First-principles data

Calculations on SrMg$_9$Ag$_3$ (#12) with DFT (r2SCAN) yield a density of states at the Fermi energy of 0.46 per eV per atom.
Calculations on CoIrZnGa (F-43m) with DFT (r2SCAN) yield a density of states at the Fermi energy of 0.23 per eV per atom.
Calculations on La5RhTe4 (I4/mmm) with r2SCAN+rVV10 yield a density of states at the Fermi energy of 0.56 per eV per atom.
With DFT (r2SCAN), we obtain for Nb$_3$PN (#63) a density of states at the Fermi energy of 0.42 per eV per atom.
Calculations on Ti$_3$CPN (#164) with DFT (r2SCAN) yield a density of states at the Fermi energy of 0.22 per eV per atom.
With DFT (r2SCAN), we obtain for Sm-type holmium a density of states at the Fermi energy of 0.73 per eV per atom.
With DFT (r2SCAN), we obtain for L21 Co$_2$ZnGe a density of states at the Fermi energy of 0.34 per eV per atom.
Calculations on NbZnGa (#129) with DFT (r2SCAN) yield a density of states at the Fermi energy of 0.17 per eV per atom.
With DFT (r2SCAN), we obtain for YIn8 (I4/mmm) a density of states at the Fermi energy of 0.45 per eV per atom.
With DFT (r2SCAN), we obtain for Zr$_2$Rh$_5$GaB$_2$ (#127) a density of states at the Fermi energy of 0.36 per eV per atom.
Calculations on Sr$_2$CuIn$_8$ (#123) with DFT (r2SCAN) yield a density of states at the Fermi energy of 0.52 per eV per atom.
With DFT (r2SCAN), we obtain for Y$_2$MgCo (#123) a density of states at the Fermi energy of 0.36 per eV per atom.
With DFT (r2SCAN), we obtain for B1 Cu1 Ni3 Sc1 (P6/mmm) a density of states at the Fermi energy of 0.47 per eV per atom.
With DFT (r2SCAN), we obtain for La$_3$Ag$_2$In$_7$ (#166) a density of states at the Fermi energy of 0.41 per eV per atom.
Calculations on Ba3Ag2Ge2 (C2/m) with DFT (r2SCAN) yield a density of states at the Fermi energy of 0.66 per eV per atom.
Calculations on Mn$_2$Co$_4$Sn$_2$C (#139) with DFT (r2SCAN) yield a density of states at the Fermi energy of 0.52 per eV per atom.